DFT results

Ag3TlCl2F6 (space group C2/m, no. 12) by r²SCAN -> ΔHf -1.3 eV atom⁻¹
NbCrO5 (space group P-1, no. 2) by r2SCAN+U+rVV10 -> ΔHf -2.3 eV atom⁻¹